Computed values

* hafnium(IV) nitride (Cmcm): r2SCAN unit cell volume (Z = 4) 332.4 Å³
* Li2MgZrSe4 (P2/m): TM conventional cell volume (8 atoms) 160.0 Å³, volume per atom 20.00 Å³
* CoPdSi4 (P4/mmm): PBE unit cell volume (6 atoms) 86.34 Å³
* NaBa2NCl2 (P63/mmc): r2SCAN+rVV10 volume of the unit cell (Z = 2) 310.4 Å³
* LiSbTe2 (C2): LDA conventional cell volume (Z = 8) 879.7 Å³, volume per atom 27.49 Å³
* SrSe2 (I4/mcm): PBEsol unit cell volume (Z = 4) 320.9 Å³
* Pr3NiTe (P21/m): r2SCAN cell volume (Z = 2) 295.1 Å³
* Cd3O2 (Cc): r2SCAN unit cell volume (Z = 4) 332.0 Å³, volume per atom 16.60 Å³
* KCaWNbO6 (F-43m): LDA volume of the conventional unit cell (40 atoms) 482.6 Å³, volume per atom 12.07 Å³
* AlGaB4 (C2/m): PBEsol unit cell volume 428.9 Å³, number of formula units Z 8, volume per atom 8.935 Å³
* RbCaSbI6 (P312): PBEsol unit cell volume 421.5 Å³, number of formula units Z 1, volume per atom 46.83 Å³
* MnNiP (P-62m): LDA unit cell volume (9 atoms) 95.62 Å³
* CdZn2STe2 (P3m1): Stillinger-Weber (force field) unit cell volume 163.0 Å³, number of formula units Z 1
* Ba16Te7SO40 (P-1): r2SCANh volume of the conventional unit cell (64 atoms) 987.5 Å³
* BaSr2Zr2SnO9 (Cmmm): rigid-ion Morse (force field) unit cell volume 427.2 Å³, number of atoms in the cell 30
* V2GaC (P63/mmc): r2SCAN cell volume 94.16 Å³, number of formula units Z 2, volume per atom 11.77 Å³
* rock-salt titanium nitride (Fm-3m): r2SCANh volume of the conventional unit cell (8 atoms) 75.12 Å³
* AgSbTe (Pnma): r2SCAN+rVV10 cell volume (Z = 4) 391.3 Å³
* Li2CuCoF6 (P21/c): r2SCAN+U conventional cell volume (Z = 2) 204.8 Å³
* Nb2MoWO10 (P-4m2): PBEsol cell volume V (14 atoms) 195.4 Å³
* Eu(SH)I (P63mc): r2SCAN+rVV10 conventional cell volume 223.8 Å³, number of formula units Z 2, volume per atom 27.98 Å³
* CuFeRhO4 (P4122): r2SCAN+U unit cell volume (Z = 4) 298.8 Å³, volume per atom 10.67 Å³
* Rb2LiFeF6 (P4/mmm): r2SCAN+U unit cell volume (Z = 1) 141.7 Å³, volume per atom 14.17 Å³
* 1T-TaSe2 (P-3m1): rVV10 unit cell volume 68.45 Å³, number of atoms in the cell 3, volume per atom 22.82 Å³